Crystal	Space group	System	Functional	Remark	Formation energy [eV per atom]
MoTiSiGe3	#5	-	optB88-vdW	-	-0.13
CdInPS	#160	-	DFT (LDA)	doubtful: it includes the strain energy of another functional's geometry	-0.44
Cd2HgCu2S5	#160	-	GAM	-	-0.12
Ce3SbSe2	#164	-	r²SCAN+rVV10	-	-1.87
SrCaZn3	#63	-	DFT (r2SCAN)	-	-0.25
RbCuMoCl6	#5	-	r²SCAN+U+rVV10	-	-1.31
Rb2PbIn2O6	#12	-	DFT (r2SCAN)	-	-1.60
ZnAu2GeS2Se2	#5	-	DFT (PBEsol)	-	-0.29
ScHfRuCo	#99	-	DFT (PBEsol)	-	-0.55
perovskite HoCoO3	-	-	PBE0	-	-2.55
CaY2HfN4	#10	-	DFT (r2SCAN)	-	-1.79
Ag8Al3Ga3	Pm	Pm order with 67% unlike pairs	BLYP	doubtful: it includes the strain energy of another functional's geometry	0.07
CeMn4Al8	#139	-	DFT (r2SCAN)	-	-0.35
Cu3AlGeS5	#1	-	DFT (r2SCAN)	-	-0.60
CdAg3	#63	-	SOGGA	-	-0.05
Ba2CdWO6	#12	-	DFT (r2SCAN)	-	-2.64
ThCu5Sn	#62	-	DFT (r2SCAN)	-	-0.23
NaSc3Cl8	R-3m	-	r²SCAN+rVV10	-	-2.32
Cr3Ni	#223	-	r²SCAN+rVV10	-	0.29
Na3Ca(BO3)2	#164	-	DFT (r2SCAN)	-	-2.34
BaSn2GeBr8	P2/m	-	r²SCAN+rVV10	-	-1.11
Gd3SnC	Pm-3m	-	hybrid DFT (HSE06)	doubtful: it includes the strain energy of another functional's geometry	-0.64
Ti2SnPtSe8	#12	2D form, 1 layer	rev-vdW-DF2	doubtful: it includes the strain energy of another functional's geometry	-0.57
Sr3Ga4Al7	C2/m	-	DFT (r2SCAN)	-	-0.31
TaWSi2C4	P3m1	-	WC	doubtful: it includes the strain energy of another functional's geometry	0.11
IrPt2Ag	R-3m	-	DFT (r2SCAN)	-	0.05
CaYSe2	P4/mmm	-	rSCAN	doubtful: it includes the strain energy of another functional's geometry	-2.15
Cd4ZnHgSe6	Cm	-	r²SCAN+rVV10	-	-0.65
Y2Rh4Ga3Ge	#115	-	DFT (r2SCAN)	-	-0.87
Sr2Pd3AuBi4	#115	-	optB86b-vdW	doubtful: it includes the strain energy of another functional's geometry	-0.54
NbxMn1−xRh (x = 0.5)	#123	random mixed crystal	DFT (r2SCAN)	-	-0.45
InHAt2	#194	-	rVV10	-	-0.02